First-principles data

| Crystal | Space group | Theory | Remark | Magnetic moment [μB/formula unit] |
|---|---|---|---|---|
| BiSbO2S | Cmcm | r²SCAN | - | 0.00 |
| GdBi | Fm-3m | MS-B86bl | other calculations of this phase find no net moment | 6.99 |
| Ni2SeS | Pmmn | r2SCAN+rVV10 | - | 0.00 |
| Hf3V2Te10 | P-3m1 | LDA | another spin order may be lower | 2.21 |
| CrMn2I6 | C2/m | PBEsol+SOC | other calculations of this phase find no net moment | 13.99 |
| LiTa3C4 | Pm-3m | r²SCAN | - | 0.00 |
| Hf5Ti2B2 | Pmmn | r²SCAN | the magnetic order is undecided | 0.00 |
| MnNi6Cu | P4/mmm | r2SCAN+rVV10 | another spin order may be lower | 7.36 |
| Sm2SF4 | R-3m | PBE | 4f moments left out | 0.00 |
| Co2Cu | I4/mcm | PBE | another spin order may be lower | 3.39 |
| NaVS2 | P-3m1 | LDA | another spin order may be lower | 2.00 |
| Cs3NaTiO4 | P213 | r²SCAN | - | 0.00 |
| TiNi5Al2 | Cmmm | r²SCAN | - | 0.00 |
| W2O3Br4 | C2/m | r²SCAN | the magnetic order is undecided | 1.60 |
| BaSrRuTiO6 | I-4m2 | HSE06 | another spin order may be lower | 2.0 |
| B27-TiB | - | HSE06 | - | 0.25 |
| LiSr4BiTe3 | Pmmn | r²SCAN | - | 0.00 |
| Co3InC | Pm-3m | r²SCAN | - | 3.0 |
| CsMgBr3 | P63/mmc | r2SCAN+rVV10 | - | 0.00 |
| FeRuSi | Cmcm | r²SCAN | - | 2.9 |
| NaTaF6 | Fm-3m | PBE0 | - | 0.00 |
| KRh2P2 | I4/mmm | vdW-DF3-opt2 | - | 0.00 |
| Ba3O2(O2) | P63/mmc | r²SCAN | - | 0.00 |
| MnFe2CoNi | P4mm | r²SCAN | another spin order may be lower | 10.29 |
| MnTaO4 | C2/m | PBE | other calculations of this phase find no net moment | 4.00 |
| Cs4Mg3Hg3Te8 | I222 | r2SCAN+rVV10 | - | 0.00 |
| CeIr2 | Fd-3m | HSEsol | - | 0.97 |
| Bi2RuAlO6 | C2/m | HSE06 | another spin order may be lower | 1.06 |
| LaF | P21/c | r²SCAN | the magnetic order is undecided | 0.0 |
| Fe5Rh | C2/m | r²SCAN | - | 14.78 |
| HfTeS | P3m1 | r2SCAN+rVV10 | - | 0.00 |
| ScAu3 | Pm-3m | r²SCAN | - | 0.00 |